DFT results

We ran LAK on NiSn [Pm-3m] and found that its volume of the unit cell is 33.36 Å³ and its number of formula units Z is 1.
We ran r²SCAN on Ag2MgHgF6 [R-3] and found that its volume of the conventional unit cell (hexagonal axes, 30 atoms) is 409.9 Å³.
When Au2Cu2Sn [P4/mbm] is calculated with PBEsol, the volume of the conventional unit cell is 160.5 Å³ and the number of atoms in the cell is 10.
When RbNCl [P21/c] is calculated with r²SCAN+rVV10, the cell volume (12 atoms) is 413.9 Å³.
We ran rVV10 on Ge2H12B2N2 [P21/c] and found that its cell volume V is 345.9 Å³, its number of formula units Z is 2 and its volume per atom is 9.607 Å³.
When HfZrCSe [P-6m2] is calculated with r²SCAN, the conventional cell volume (8 atoms) is 129.4 Å³.
We ran HSE06 on Y2Zr3O9 [P1] and found that its volume of the unit cell (28 atoms) is 349.2 Å³.
When Sc2O2S [P63/mmc] is calculated with r²SCAN+rVV10, the volume of the unit cell is 134.2 Å³ and the number of atoms in the cell is 10.